Calculated properties

## RhCoLa₄ (C2/m, monoclinic)
r²SCAN results
total magnetic moment per atom: 0.10 μB per atom

## Rh(001)–V-terminated A15-structured V₃Si(001) interface
r2SCAN+rVV10 results
interlayer distance at the interface: 0.96 angstrom

## SrSi₇N₁₀ (Pc, monoclinic), Sr-site Tb
r2SCAN with HSE06 band edges results
remark: 4f levels left out
E(1+/0) - E_VBM: 4.01 eV
E_CBM - E(1+/0): 1.31 eV
E(0/1-) - E_VBM: 4.47 eV
E_CBM - E(0/1-): 0.85 eV
E(1-/2-) - E_VBM: 4.55 eV
E_CBM - E(1-/2-): 0.77 eV

## Ni₂Fe (Cmcm, orthorhombic)
r²SCAN results
CIE L*: 84
colour parameter a*: -2
b*: 0.00
chroma C*: 2